Simulation summary

Sr2S (P-3m1, trigonal) was studied in DFT-PBE, where its net moment equals 0.00 μB/formula unit.
Within mBEEF, PuRhAl (P-62m) (remark: not the ground state) is found to have a magnetic moment per formula unit of 5.33 μB.
TlIO3 (thallium iodate) (R3m, rhombohedral) was studied in r2SCANh, where its net magnetic moment per formula unit equals 0.00 μB.
SrCdO2 (Pmmm) was studied in DFT-HSE06, where its magnetic moment equals 0.00 μB/formula unit.
Within DFT-PBEsol, Ag2CrO2 (P-3m1) is found to have a magnetic moment of 2.70 μB per formula unit.
Within r2SCAN+U, double perovskite lanthanum nickel manganese oxide (P21/c, monoclinic) is found to have a magnetic moment of 5.0 μB per formula unit.
Within DFT-r2SCAN, Ba3Ga3Sn2SbO14 (P321, trigonal) is found to have a net magnetic moment per formula unit of 0.00 μB.
Hf3FeRh2 (P4/mmm, tetragonal) was studied in AM05, where its magnetic moment equals 0.26 μB per formula unit.
Within DFT-PBE, PtZr4GeTe4 (P2/m, monoclinic) is found to have a magnetic moment per formula unit of 0.00 μB.
Within DFT-r2SCAN, CaSc5V3 (P21/c, monoclinic) is found to have a total magnetic moment of 2.77 μB/formula unit.
Sm2Fe4Co13 (C2/m) was studied in DFT-r2SCAN (remark: 4f moments left out), where its magnetic moment per formula unit equals 32.20 μB.
RbLa15Ge6Te12 (P-31m, trigonal) was studied in DFT-r2SCAN, where its net magnetic moment equals 0.00 μB/formula unit.
Within DFT-r2SCAN, TaVZr2Se8 (P-1) (remark: another spin order may be lower) is found to have a total magnetic moment of 2.00 μB per formula unit.
Y2CoPt3Si4 (P-4m2, tetragonal) was studied in LDA+SOC (remark: other calculations of this phase find no net moment), where its magnetic moment equals 0.69 μB per formula unit.
Within DFT-r2SCAN, Hf3V2Ge3 (P63/mcm) is found to have a magnetic moment of 0.00 μB/formula unit.
Mn5Te4 (I4/m, tetragonal) was studied in OFR2 (remark: another spin order may be lower), where its magnetic moment equals 9.02 μB per formula unit.
Within PBE+U, Ca2FeNi3O8 (Pc, monoclinic) (remark: another spin order may be lower) is found to have a net moment of 7.99 μB per formula unit.
LaY2Co2 (C2/c, monoclinic) was studied in DFT-r2SCAN, where its total spin moment equals 0.00 μB/formula unit.
Within r2SCAN+U, NiPd3O4 (Pmna, orthorhombic) is found to have a net magnetic moment per formula unit of 0.00 μB.
Within r2SCAN+rVV10, KBaCu2Sb2 (Pnnm, orthorhombic) is found to have a magnetic moment per formula unit of 0.00 μB.
ScAl2Si2 (P-3m1, trigonal) was studied in DFT-r2SCAN, where its magnetic moment equals 0.00 μB/formula unit.
RbAg2SbS4 (P3221, trigonal) was studied in r2SCAN+rVV10, where its net moment equals 0.00 μB per formula unit.
Na2FeScO4 (P2/m, monoclinic) was studied in r2SCAN+U, where its net moment equals 0.00 μB/formula unit.
Within DFT-r2SCAN, Ti2TcAu (Fm-3m, cubic) is found to have a magnetic moment of 0.00 μB/formula unit.
Li3Pr2(BO3)3 (P21/c) was studied in DFT-r2SCAN (remark: 4f moments left out), where its magnetic moment equals 0.00 μB/formula unit.
MnFe6Al3 (P21/m, monoclinic) was studied in DFT-r2SCAN, where its net moment equals 17.78 μB/formula unit.
Within DFT-r2SCAN, GdPdCd (P-62m, hexagonal) (remark: the magnetic order is undecided) is found to have a net moment per formula unit of 7.51 μB.
AmV2O5 (Pmmn, orthorhombic) was studied in r2SCAN+U, where its total magnetic moment per formula unit equals 9.00 μB.
Within DFT (LDA), CrTiCN (Cm, monoclinic) is found to have a total spin moment of 0.00 μB per formula unit.
Sr3CoRhO6 (C2/c) was studied in DFT-r2SCAN, where its net magnetic moment equals 4.00 μB/formula unit.
Within DFT-r2SCAN, CrCo3Si4 (R3) (remark: another spin order may be lower) is found to have a magnetic moment of 2.98 μB per formula unit.
Within DFT-r2SCAN, Zr2O3S (P4/nmm, tetragonal) is found to have a total spin moment of 0.00 μB per formula unit.